Computed values

compound; symmetry; functional; remark; net moment per formula unit [μB]
FeCo2Ga; P4/mmm; DFT (LDA); other calculations of this phase find no net moment; 4.71
trigonal Cr4As2O9; P321, No. 150; r²SCAN+rVV10; -; 0.00
tetragonal W2CrCu3; P4mm, No. 99; DFT (r2SCAN); -; 0.17
rhombohedral ScMg2Ni9; R-3m, No. 166; DFT (r2SCAN); -; 3.25
cubic CoNi3In4; Im-3m, No. 229; DFT (LDA); -; 0.30
monoclinic AgZnVO4; Pc, No. 7; DFT-PBEsol; -; 0.00
orthorhombic Ti7Ni4SiB12; Pmmm, No. 47; DFT (r2SCAN); -; 0.00
cubic LiLaPdPb; F-43m, No. 216; DFT-PBE; -; 0.00
tetragonal Zr2CoNiIr2Al2; P-4m2, No. 115; DFT (r2SCAN); -; 0.00
LiAsH2; C2; r²SCAN+rVV10; -; 0.00
tetragonal MnVF6; P4_2nm, No. 102; r²SCAN+U; -; 0.00
tetragonal Rb2BaPt2(CN)8; P4/mmm, No. 123; hybrid DFT (HSE06); -; 0.00